ordered Rb0.5K0.5NbN2 (space group Pbca, no. 61)
functional: r²SCAN
formation energy from the elements: -1.0 eV per atom

B7C9La4 (space group Imm2, no. 44)
functional: PBE
magnetic moment per atom: 0.0 μ_B/atom

BrHgS2Sb (space group C2/m, no. 12)
functional: HSE06+D3
calculated smallest direct band-gap energy E_g,dir: 2.10 eV
mass density: 6.41 g/cm3

H3NaPt (space group Pm-3m, no. 221)
functional: isotropic Eliashberg theory in r2SCAN
isotropic Eliashberg T_c (r2SCAN): 0.0 K

antifluorite Li2Se
functional: GLLB-SC
directional harmonic mean hole mass ⟨1/m_h*⟩⁻¹: 0.667 m_e

BGa2Ru2Y (space group P4/mmm, no. 123)
functional: r²SCAN
formation energy from the elements: -0.7 eV per atom

ClFIn2 (space group P21/m, no. 11)
functional: r2SCAN+rVV10
formation energy from the elements: -1.4 eV per atom

ordered HfSe0.5S1.5 (space group R-3m, no. 166)
functional: r2SCAN+rVV10
magnetic moment per atom: 0.0 μ_B/atom